Q: What does PET-OMat-S (machine-learned potential) give for tetragonal Ta2Cr (#129)?
A: The lowest optical phonon at the zone centre (negative if imaginary) is 53.48 cm⁻¹.

Task: estimate the r2SCAN+rVV10 result for P63mc GaN(0001)A with a Fd-3m NdMg2(111) overlayer, coincidence cell 2.
Answer: shortest distance across 2.33 Å and interface dipole -0.495 eV